Computed values

crystal, space group, system, method, remark, result
TmMoO4Br, P-1, -, r2SCAN shifted to the HSE06 gap, 4f levels left out, direct absorption onset at α = 1 μm⁻¹ 3.83 eV; theoretical onset energy in excess of the band gap Eg 0.86 eV; direct absorption onset at α = 10 μm⁻¹ 4.32 eV; direct optical absorption coefficient α at λ = 589 nm 0.00 per μm; theoretical maximum power conversion efficiency of a 0.5 μm thick solar cell from direct absorption 0.5 %
PtPdCu3, Imm2, -, EAM (force field), without LO-TO splitting, ω_max(Γ) 245 1/cm
Mo3SeCl7, Cm, -, r2SCAN+U+rVV10, -, electron band mass 11.00 m_0
TlSmW2O8, C2/c, -, DFT-r2SCAN, -, elastic modulus c44 55.5 GPa; elastic modulus c55 51.8 GPa; elastic modulus c66 47.7 GPa; elastic modulus c15 -1.3 GPa; elastic modulus c25 13.4 GPa; elastic modulus c35 20.1 GPa
Al(111) on B-ended ReB2(0001) (rhenium diboride structure), -, -, r2SCAN+rVV10, -, ideal work of separation 2.08 J m⁻²; work of adhesion (limited to the metal's work of cohesion) 2.06 J m⁻²; film–substrate separation 1.71 Å
AgAlSe2, P4_2/m, free carriers (electrons), r2SCAN + SOC, -, thermopower S with 1e+18 carriers/cm³ at 600 K -533 μV/K; thermopower S with 1e+19 carriers/cm³ at 600 K -336 μV/K; thermopower S with 1e+20 carriers/cm³ at 600 K -155 μV/K; thermopower S with 1e+21 carriers/cm³ at 600 K -87 μV/K
SrAuIn2, Cmcm, -, DFT-r2SCAN, -, interband ε2 at 3 eV 13; interband ε2 at 5 eV 3.7
NbWMo2B4, Amm2, -, DFT-r2SCAN, -, EFG tensor eigenvalue Vzz for Nb 1.07 ×10²¹ V/m²; EFG asymmetry parameter η at the Nb site 0.44; modulus of the niobium nuclear quadrupole coupling e²Qq/h 8.24 MHz; frequency of the uppermost Nb NQR line 1.35 MHz; EFG tensor eigenvalue Vzz for W 7.51 ×10²¹ V/m²; EFG asymmetry parameter η at the W site 0.96
BaIrSbO6, P312, "(0001)-oriented surface, terminated by half a plane of Ba over 3 O", DFT-r2SCAN, -, local magnetic moment of the topmost Ir atoms 0.81 μB
ZrTaC2, R-3m, "(10-14)-oriented surface, terminated by ZrTaC2 over ZrTaC2", DFT-r2SCAN, -, surface energy σ 1.67 J m⁻²
TiPt2S3Se3, P3m1, "(0001) biaxial strain, ε = -3%", r2SCAN+D3(BJ), -, V/N 20.1 Å3/atom
CaAg3Zn2, Cmcm, -, DFT-r2SCAN, -, interband ε2 at 3 eV 5.2; interband ε2 at 5 eV 4.2
C14H22CoN4O10, P-1, -, r2SCAN+rVV10, -, m*_DOS (electrons) 15 m_0; 300 K effective density of conduction-band states NC 1.5e+21 per cm³; energy distance to the next-lowest conduction band with the same spin orientation 0.65 eV; energy of the opposite-spin conduction band minimum above the CBM 0.66 eV; hole effective mass 26 m_0; mdh* 9.1 m_0
Y3AgSiS7, P6_3, -, DFT-r2SCAN, -, B/G 2.05; longitudinal sound velocity vL 5.33 km/s; transverse sound velocity 2.90 km/s; average sound speed v_avg 3.24 km/s; characteristic Debye temperature Θ 351 K; minimum lattice contribution to the thermal conductivity 0.82 W m-1 K-1
Ni2B(110) deposited on AgGaTe2(110), -, -, r2SCAN+rVV10, this method failed a lab check: work of separation, ideal work of separation 2.24 J m⁻²
ordered RhIn0.2Al0.8, P4/mmm, -, DFT-r2SCAN, -, EFG tensor eigenvalue Vzz for In -6.05 ×10²¹ V/m²; EFG asymmetry parameter η at the In site 0.00; modulus of the indium nuclear quadrupole coupling e²Qq/h 113 MHz; frequency of the uppermost In NQR line 18.8 MHz
antifluorite Mg2Si, -, -, DFT-r2SCAN, -, specific heat capacity at constant volume cV (T = 298 K) 0.875 J/g·K
tolovkite (IrSbS), -, -, GW (G₀W₀@r2SCAN), -, theoretical minimum direct band gap 2.099 eV
Ag2CdGeS4, I-42m, uniaxial strain ε = -2% along [100], DFT-PBEsol, without LO-TO splitting, ω_max(Γ) 367 1/cm
MgNiO2, R-3m, -, r2SCAN+U, -, distance to the convex hull 10 meV atom⁻¹; crystallographic density Dx 5.18 g/cm^3
CaAg2S2, P-3m1, -, DFT-PBEsol, -, lowest optical phonon frequency at Γ (imaginary shown as negative) 78.42 1/cm
YSb(100) deposited on PrOCl(001), -, -, r2SCAN+rVV10, -, minimum atom–atom distance between film and substrate 3.03 Å; interface dipole (ID) 0.593 eV
Sm2Hf2O7, Fd-3m, -, DFT-r2SCAN, -, compression modulus 184 GPa
Y2OS2, P21/c, "O vacancy, in the growth that favours it most", r2SCAN with HSE06 band edges, further charges may be stable, defect formation energy E^f for a mid-gap Fermi level 0.61 eV
La4Ga2N, I4/mmm, -, DFT-r2SCAN, -, average QTAIM atomic volume of La 25.7 Å^3; average QTAIM atomic volume of Ga 39.6 Å^3; average QTAIM atomic volume of N 15.0 Å^3
Sc2Ru5P3, Cmc2_1, -, DFT-r2SCAN, -, ρ × λ (worst axis) 50.9 ×10⁻¹⁶ Ω m²
hexagonal MoS2(0001)/KN3(112) heterostructure, -, -, r2SCAN+rVV10 with HSE06 band edges, -, valence band discontinuity ΔEv (positive if higher in the film) 0.10 eV; conduction band discontinuity ΔEc (positive if higher in the film) -3.97 eV
Ba3GeS5, Pnma, -, r2SCAN+rVV10, -, EFG tensor eigenvalue Vzz for Ge 1.34 ×10²¹ V/m²; EFG asymmetry parameter η at the Ge site 0.84; modulus of the germanium nuclear quadrupole coupling e²Qq/h 6.34 MHz; frequency of the uppermost Ge NQR line 0.993 MHz
W3MoTe6Se2, P-6m2, T/K = 300, r2SCAN+rVV10, -, cutoff frequency for 50% of the phonon heat transport in 100 nm grains 68 1/cm; cutoff frequency for 90% of the phonon heat transport in 100 nm grains 115 1/cm
Ga2SiF6, Fm-3m, -, DFT-r2SCAN, -, distance to the convex hull 132 meV atom⁻¹; cohesive energy 4.34 eV per atom; crystallographic density Dx 3.54 g/cm^3
Nb3Rh, Pm-3n, "Sn incorporated on the Rh sublattice, 1 in every 8 substituted", r2SCAN+SOC, -, D(E) averaged from about 0.4 eV below to about 0.4 eV above EF 0.848 states/eV per atom
SrSi6N8, Imm2, "N vacancy, site 4c at 0.21 0 0.56", DFT-HSE06, further charges may be stable, (2+/1+) charge transition level above the VBM 0.12 eV; (2+/1+) charge transition level below the CBM 4.33 eV; (1+/0) charge transition level above the VBM 3.41 eV; (1+/0) charge transition level below the CBM 1.04 eV; (0/1-) charge transition level above the VBM 3.74 eV; (0/1-) charge transition level below the CBM 0.71 eV